DFT results

Ni5Pd3 in #123 by DFT-PBEsol => ρ_a(300 K) 3.8 μΩ-cm, c-axis resistivity at 300 K 4.7 μΩ-cm
RhAuZn2 in #123 by DFT-r2SCAN => ρ_a(300 K) 7.9 μΩ-cm, c-axis resistivity at 300 K 6.4 μΩ-cm
Ru4Al3B2 in P4/mmm by DFT-r2SCAN => ρ_a(300 K) 28 μΩ-cm, c-axis resistivity at 300 K 9.8 μΩ-cm
SrPd2SnSi in #129 by PBEsol+SOC => ρ_a(300 K) 23 μΩ-cm, c-axis resistivity at 300 K 78 μΩ-cm
Ag4Zn5 in #139 by DFT-r2SCAN => ρ_a(300 K) 5.8 μΩ-cm, c-axis resistivity at 300 K 5.2 μΩ-cm
HoPd2Ge2 in #139 by DFT-r2SCAN => ρ_a(300 K) 33 μΩ-cm, c-axis resistivity at 300 K 13 μΩ-cm
LaYMg2Ag4 in #166 by DFT-r2SCAN => ρ_a(300 K) 34 μΩ-cm, c-axis resistivity at 300 K 50 μΩ-cm
Pt5SnP in P4/mmm by PBEsol+SOC => ρ_a(300 K) 43 μΩ-cm, c-axis resistivity at 300 K 32 μΩ-cm